{"compound": "Pb8InCs5", "space_group": "R-3m, rhombohedral", "system": "temperature: 300", "method": "r²SCAN+rVV10", "lattice thermal conductivity along the most conductive direction at room temperature (BTE, r2SCAN) [W/m-K]": 0.23, "average lattice thermal conductivity κL at room temperature without isotope scattering (Boltzmann transport equation, r2SCAN) [W/m-K]": 0.21, "four-phonon scattering fraction for heat-carrying modes at room temperature from the Boltzmann transport equation with r2SCAN [%]": 16.6, "phonon mean-free-path at a normalised accumulated thermal conductivity of 0.5 at room temperature (Peierls–Boltzmann equation, r²SCAN) [nm]": 12.0, "lattice contribution to the thermal conductivity along a at room temperature (Boltzmann transport, r2SCAN functional) [W/m-K]": 0.23, "lattice thermal conductivity along the b axis at room temperature (BTE, r2SCAN) [W/m-K]": 0.23}